r²SCAN predicts that hexagonal ZrO has a specific heat capacity at 300 K of 0.377 J/g·K.
r²SCAN predicts that Zn₄Se₃S (R3m) has a specific heat capacity at 300 K of 0.355 J/g·K.
r²SCAN predicts that α-quartz SiO2 (P3221) has a specific heat capacity at 300 K of 0.739 J/g·K.